- Ti2PtGe2 (C2/m): r2SCAN meta-GGA color coordinate L* 77, CIE a* 1, b* 3, colour coordinate C* (CIELAB) 3
- Ag13Ga2 (P-1): r2SCAN+rVV10 bulk elastic modulus 110 GPa
- HfZrSe2Te2 (C2/m), ε_biax = -0.8% in the (100) plane: rVV10 average volume per atom 28.8 Å3/atom
- Ba3Lu4O9 (R32): r2SCAN meta-GGA CBM effective mass 0.58 m₀
- α-Ga4GeO8, p-type transport: r2SCAN + SOC (remark: The holes are so heavy that they may hop rather than move in bands, which the calculation assumes) max. power factor/τ (T = 300 K) 8.4 ×10¹⁰ W/(m K² s), max. power factor/τ (T = 600 K) 13 ×10¹⁰ W/(m K² s), max. power factor/τ (T = 900 K) 17 ×10¹⁰ W/(m K² s)
- NbCo2Pt (Fm-3m): DFT-LDA DOS near E_F (about ±0.2 eV) 1.510 states/eV per atom, Fermi velocity averaged over the Fermi surface 1.968 10⁵ m/s, spin polarization near E_F -48.59 %, largest on-site spin moment 0.374 μB
- NiCrO4 (nickel chromate) (Cmcm): r2SCAN+U bulk elastic modulus 85 GPa
- a-Se-S-As (30 at.% S and 27 at.% As, balance Se): r2SCAN with HSE06's shift (remark: a learned potential made the glass) refractive index at 1550 nm 2.580
- amorphous tantalum titanium oxide (Ta0.75Ti0.25O2.375): r2SCAN+rVV10 (remark: a learned potential made the glass) mean Born effective charge of oxygen -2.58 e, mean Born effective charge of tantalum 6.36 e, mean Born effective charge of titanium 5.29 e
- CaMoO3 (P-1): r2SCAN+U elastic shear modulus 83.0 GPa, Young's modulus (Y) 215 GPa, Poisson's ratio ν 0.30, D_calc 5.08 g/cc, bulk modulus under hydrostatic loading 176 GPa, universal elastic anisotropy index 0.41 [experiment: CaMoO3 (perovskite type, Pnma): density = 5.171 g/cm³ (X-ray cell volume)]
- C10H8N6Se2Zn (C2/c): r2SCAN+rVV10 convex hull distance ΔE_hull 334 meV/atom, E_coh per atom 4.77 eV per atom, D_calc 2.06 g/cc
- Cs2CaMg2Te4 (C2/m): PET-OMat-S (machine-learned potential) (remark: without LO-TO splitting) top zone-centre optical mode 280 cm^-1
- LiCaSb(001) surface (Pnma), Li-terminated, with Sb beneath: r2SCAN meta-GGA out-of-plane displacement of outer lithium atoms (positive away from the slab centre) -0.05 angstrom
- PtO2 (110)/InGaSb2 (001) [zincblende (100)]: r2SCAN+rVV10 closest atomic contact across the interface 1.97 angstrom
- Th3B2N3 (Cmmm): r2SCAN+rVV10 D_calc 10.97 g/cc
- NiRhIr (C2/m): r2SCAN meta-GGA density of states at the Fermi energy including spin-orbit interaction 1.28 per eV per atom, cohesive energy with SOC 5.39 eV per atom
- LaAgOTe (P4/nmm), substitutional F on the O site (F_O), under the most favorable growth conditions for the defect: r2SCAN with HSE06 band edges energy of defect formation with the Fermi level at the gap centre 0.53 eV
- VFe2Al (P4/mmm): PET-OMat-S (machine-learned potential) (remark: without LO-TO splitting) top zone-centre optical mode 406 cm^-1
- SrRu2GeN (Cmcm): r2SCAN meta-GGA ρλ along the worst axis 18.6 ×10⁻¹⁶ Ω m²
- Pt2Cu3 (R-3m), ε_biax = -2.4% in the (0001) plane: HSE06 hybrid DFT theoretical band gap 0.00 eV
- Mg2HgZn2Se5 (R3m): r2SCAN+SOC hole effective mass (harmonic mean over directions) 0.313 m₀
- Y2Ga3Si2 (C2/m): r2SCAN meta-GGA plasma energy ħω_p 4.49 eV, RMS Fermi velocity 7.71 ×10⁵ m/s, ρλ 19.6 ×10⁻¹⁶ Ω m², plasma frequency along the direction where it is lowest 4.17 eV, Drude plasma energy (maximum over directions) 4.73 eV, best-axis ρλ 18.1 ×10⁻¹⁶ Ω m²
- Hf2AgIn3 (P4/mmm): r2SCAN meta-GGA mean interband ε″ (800–2500 nm) 28
- PbBiO2(NO3) (Cm): r2SCAN+rVV10 density of states effective mass of holes 2.9 m₀, effective density of states for holes at T = 300 K 1.3e+20 per cm³, energy separation between the two highest valence bands 0.83 eV
- Sr3CaH4Br4 (P4mm): HSE06 hybrid DFT theoretical E_g (direct) 4.82 eV, theoretical band-gap energy (incl. SOC) 4.79 eV
- ordered ZnS0.4Te0.6(100) surface (I-4m2), film 4.1 angstroms in thickness: DFT (PBEsol) surface electron affinity (EA) 3.46 eV
- BaBi2O4 (C2/m), substitutional F on the O site (F_O), Wyckoff 4i, at 0.34 0 0.58 in direct coordinates: r2SCAN+rVV10 with HSE06 band edges E_ZPL (hole capture, initial charge -1) 3.09 eV, Franck–Condon relaxation energy on hole trapping by the -1 charge state 0.63 eV, average phonon energy ⟨ħω⟩ for hole trapping at a defect of charge -1 42 meV, lower bound on the Huang–Rhys factor S for hole capture in charge state -1 14.9, classical activation energy for non-radiative capture of a hole by the defect with charge -1 2.42 eV, PL band maximum ħω_max for radiative capture of a VBM hole in charge state -1 2.46 eV
- CsCdPuS3 (Cmcm): r2SCAN+rVV10 c-axis hole mass m_h,c 1.9 m₀, a-axis hole effective mass 6.4 m₀
- SrSbO3 (R3): EV93 orientationally averaged electronic relative permittivity ε_r,∞ 4.314, orientationally averaged refractive index in the long-wavelength limit 2.077, refractive index difference n_e − n_o -0.224
- Ca3Ag2Ge3 (Cmcm): r2SCAN meta-GGA ρλ along the worst axis 51.9 ×10⁻¹⁶ Ω m²
- ZrSe2/MoSeTe vdW heterojunction: r2SCAN+rVV10 (remark: unreliable, as it has next to no gap) binding energy per unit area 15.86 meV Å⁻², separation between the two sheets 3.654 angstrom, dipole-induced potential step at the interface 0.27 eV
- RbCaGaF6 (Imma): r2SCAN shifted to the HSE06 gap photon energy hν at the 1 per micron onset of direct absorption 8.59 eV, theoretical blueshift of the absorption onset from the bandgap 0.31 eV, photon energy hν at the 10 per micron onset of direct absorption 9.28 eV, α_dir(589 nm) 0.00 per μm, theoretical maximum power conversion efficiency of a 0.5 μm thick solar cell from direct absorption 0.0 %